Within r2SCAN meta-GGA, Ga2SSe2 [C2/m, No. 12] is found to have a direction-averaged hole mass mh (harmonic mean) of 0.536 m_e.